DFT results

With r2SCAN+rVV10 shifted to the HSE06 gap, we obtain for Ag(O₂)₂F (#12) a calculated E_onset − Eg of 0.00 eV, an absorption threshold for vertical transitions at α = 10 μm⁻¹ of 2.64 eV, a 589 nm absorption coefficient due to k-conserving transitions of 0.00 per μm and an ideal solar cell efficiency η (thickness L = 0.5 μm, direct absorption) of 12.8 %. With r2SCAN+rVV10, we obtain for PdBi₂/ML Bi₂Se₃ an ideal work of separation (unrelaxed) of 0.399 J/m², an interlayer distance of 3.15 angstrom, a work function Φ of the contact of 3.85 eV and a vacuum level with the sheet relative to that without it of 0.729 eV.